Simulation summary

When Bi<sub>2</sub>Te<sub>3</sub> (space group #12) is calculated with r2SCAN+rVV10, the band centre from the valence band top (filled shells, Te 5p) is -2.37 eV.
When holes in LaAuSb2 (space group P4/nmm) is calculated with HSE06 + SOC, the Seebeck coefficient at 600 K (doping 1e+21 per cm³) is -32 μV/K.
When V<sub>W</sub> in W<sub>2</sub>Ba<sub>3</sub>O<sub>9</sub> (space group #167) is calculated with r2SCAN with HSE06 band edges, the transition level below conduction band (+4/+3) is 4.54 eV, the transition level below conduction band (+3/+2) is 4.15 eV, the transition level above valence band (+2/+1) is 1.31 eV and the transition level below conduction band (+2/+1) is 3.70 eV.
When Ga<sub>2</sub>MnO<sub>4</sub> (space group #82) (600 K) is calculated with r2SCAN+U, the lattice thermal conductivity is 6.6 W/(m K), the isotopically pure lattice thermal conductivity is 6.6 W/(m K), the lattice thermal conductivity in 100 nm grains is 4.6 W/(m K), the lattice thermal diffusivity is 2.4 mm²/s, the isochoric heat capacity is 2.81 MJ/(m³ K) and the heat capacity weighted anharmonic linewidth percent of frequency is 2.4.
When GaIrRh<sub>2</sub>Y<sub>4</sub> (space group #123) is calculated with DFT-r2SCAN (remark: metallic, and in good metals electrons carry most of the heat), the bulk over shear modulus is 2.98, the longitudinal sound speed is 4.33 km/s, the transverse sound speed is 2.08 km/s, the mean sound speed is 2.34 km/s, the Debye temperature is 254 K and the minimum lattice thermal conductivity is 0.63 W/(m K).
We ran DFT-r2SCAN on PdNi<sub>4</sub>Mo (space group #216) and found that its absorption of a small sphere in water (400 to 700 nm) is 10 μm²/μm³ and its absorption of a small sphere in water (700 to 1350 nm) is 2.4 μm²/μm³.
We ran SevenNet-0 (machine-learned potential) on AgNaK<sub>2</sub>F<sub>6</sub> (space group #225) and found that its lowest optical phonon at the zone centre (negative if imaginary) is -75.57 cm⁻¹.
When kröhnkite-type Na<sub>2</sub>Cd(SO<sub>4</sub>)<sub>2</sub>·2H<sub>2</sub>O is calculated with DFT-r2SCAN, the distance to the next valence band is 0.00 eV.